Pd6CuSb (C2/m); r²SCAN; unit cell volume 242.6 Å³; number of formula units Z 2; volume per atom 15.16 Å³
Pb4Zn2Se5Te (P-3m1); r2SCAN+SOC; unit cell volume 316.5 Å³; number of formula units Z 1